Calculated properties

| compound | functional | colour CIELAB (L*) | colour CIELAB (a*) | colour CIELAB (b*) | colour CIELAB (C*) |
|---|---|---|---|---|---|
| corundum-type Tl2O3 | DFT-r2SCAN | 53 | 0.00 | 0.00 | 0.00 |